First-principles data

formula  symmetry  theory  unit cell volume [Å³]  number of formula units Z  volume per atom [Å³]
RbAuSe2  P4/mbm  r²SCAN  240.2  2  30.02